At the r²SCAN+rVV10 level, Ca4BiAsI2 (P2/m) shows a cell volume V of 262.2 Å³ and a number of atoms in the cell of 8.
According to DFT-LDA, PdNiSi (P4/nmm) has a conventional cell volume (Z = 2) of 73.03 Å³.
According to r²SCAN, Nb2RuB2 (P4/mbm) has a volume of the conventional unit cell (Z = 2) of 118.6 Å³.
According to r²SCAN, WS3 (Pm-3m) has a unit-cell volume of 101.3 Å³ and a number of atoms in the cell of 4.